We ran r2SCAN with HSE06 band edges on a vacancy on the Ti sublattice in monoclinic lithium hexatitanate (space group C2/m) (site 4i at 0.23 0 0.77) (remark: further charges may be stable) and found that its emission width at 300 K (electron capture at charge -1) is 0.85 eV.
When monoclinic CaGd2Te4 (space group P2/m) is calculated with r2SCAN+rVV10, the free path beyond which half of the heat is carried at 300 K by the Boltzmann equation in r2SCAN is 29.6 nm and the share of the heat-carrying phonons' scattering that is by four-phonon collisions at 300 K by the Boltzmann equation in r2SCAN is 7.9 %.